Tl8I4Br3F (C2/m); r2SCAN+rVV10; electric field gradient V$_{zz}$ at F: -1.73 ×10²¹ V/m²; EFG asymmetry (F): 0.14
SnMgO$_2$ (I4mm, no. 107), (100) plane strained biaxially by +1%, remaining dimensions unchanged; rVV10; lowest optical phonon frequency at Γ (imaginary shown as negative): 196.2 cm-1
Cd2TeSe (I-42d), Se on Cd's site; r2SCAN+rVV10 with HSE06 band edges (remark: further charges may be stable); unpaired electron number in the q = +2 state: 0.00; unpaired electron number in the q = +1 state: 1; unpaired electron number in the q = 0 state: 0.00; unpaired electron number in the q = -2 state: 0.00
copper diphosphide (CuP$_2$) (P2$_1$/c, no. 14), temperature: 600, bands: hse06, carriers: holes, doping: 19; perturbation theory (r2SCAN); high-frequency dielectric constant used as input to AMSET: 14.5
filled skutterudite Ru$_4$ThP$_{12}$; DFT (r2SCAN); density of states effective mass for electrons: 4.8 mₑ; electron effective density of states (Nc) at 300 K: 2.6e+20 cm^-3; energy distance from the lowest conduction band to the next: 0.11 eV; hole effective mass: 0.28 mₑ; hole DOS effective mass: 0.27 mₑ; hole effective density of states (Nv) at 300 K: 3.5e+18 cm^-3
GaRhTi$_2$ (P4/mmm, no. 123); DFT (r2SCAN); local magnetic moment on Ti: 0.55 Bohr magnetons; local magnetic moment on Rh: 0.03 Bohr magnetons
CoFe2Br8 (C2/m); r2SCAN+U+rVV10; hull distance: 52 meV atom⁻¹; mass per unit volume: 4.13 g/cm3
ZnBeTe$_2$ (I$\bar{4}$2d, no. 122); HISS; calculated E$_g$: 3.0 eV
MgB$_{12}$H$_9$(001) surface (P1, no. 1); DFT (r2SCAN) (remark: may be polar); surface energy σ: 0.6 J m⁻²
HoMn2O5 (Pbam); hybrid DFT (HSE06) (remark: 4f moments left out); largest unsigned sphere-projected magnetic moment among manganese sites: 3.27 Bohr magnetons [experiment: HoMn2O5 (phase not stated): ordered moment = 3.38 μB (for Mn, 1.5 K, Mn3+ site, helical order, neutron diffraction)]
Cd$_3$MnMg$_4$S$_4$Te$_4$ (Cm, no. 8); LAK; net magnetization: 0.3 μ_B/atom
C$_{32}$H$_{28}$Co$_3$N$_6$O$_{10}$ (P$\bar{1}$, no. 2); r2SCAN+rVV10; B/G: 3.25; longitudinal sound velocity v$_L$: 4.28 km/s; transverse speed of sound: 2.00 km/s; average acoustic velocity: 2.25 km/s; Debye temperature: 314 K; theoretical minimum κ$_L$: 1.0 W/m-K
CuKSeBr$_6$ (C2, no. 5); r2SCAN+rVV10; density of states effective mass for electrons: 3.4 mₑ; electron effective density of states (Nc) at 300 K: 1.6e+20 cm^-3; energy distance from the lowest conduction band to the next: 0.14 eV; hole effective mass: 12 mₑ; hole DOS effective mass: 14 mₑ; hole effective density of states (Nv) at 300 K: 1.3e+21 cm^-3
PtPdMg (P6$_3$/mmc, no. 194); DFT (r2SCAN); unscreened free-electron (Drude) plasma energy: 4.33 eV; minimum unscreened plasma energy over polarizations: 3.79 eV; negative of the ratio of the real to the imaginary part of the permittivity at 633 nm: 0.15; percentage of solar radiation absorbed by an opaque slab: 38 %; daylight transmission at 10 nm thickness: 25 %; width of the hyperbolic frequency range: 0.00 eV
Al$_{11}$CuY (C2/m, no. 12); DFT (r2SCAN); reflectance at 450 nm: 80 %; reflectance at 550 nm: 80 %; reflectance at 633 nm: 81 %; reflectance at 650 nm: 81 %
Al$_5$Mg$_7$Sr (Imm2, no. 44); DFT (r2SCAN); worst-axis ρ$_{0λ}$: 20.0 ×10⁻¹⁶ Ω m²
Ir$_2$HfSi$_2$ (I4/mmm, no. 139); MACE-MPA-0 (machine-learned potential); lowest optical phonon frequency at Γ (imaginary shown as negative): 20.47 cm-1
BaCo₃NiO₈ (No. 166); hybrid DFT (HSE06); calculated E$_g$: 1.0 eV
beta-mercurous molybdate; r2SCAN+rVV10; closest Mo–O contact distance: 1.74 Å; closest Hg–O contact distance: 2.16 Å
ordered Sr$_{0.5}$Ca$_{0.5}$O (Pnma, no. 62); DFT (PBEsol); average high-frequency dielectric constant: 3.872; polarization-averaged long-wavelength refractive index: 1.968
GaAuY$_2$ (P4/mmm, no. 123); DFT (r2SCAN); worst-axis ρ$_{0λ}$: 16.5 ×10⁻¹⁶ Ω m²
PdPtCo$_3$ (R3m, no. 160), ↑↓↑↓ spin stacking of (11$\bar{2}$0) planes; DFT (PBEsol); net magnetization: 0.0 μ_B/atom
AlFe$_3$Sc$_2$ (P6$_3$/mmc, no. 194); DFT (r2SCAN); wavelength of the reflectance dip: 570 nm; reflectivity at the bottom of the spectral dip: 54 %
Fm-3m YB12(110) on Fm-3m Cu(100), fit 4; r2SCAN+rVV10; ideal work of separation (W$_{sep}$): 3.47 J m⁻²; shortest nearest-neighbour distance across the interface: 2.11 Å; work function of YB$_{12}$ minus that of Cu: 0.825 eV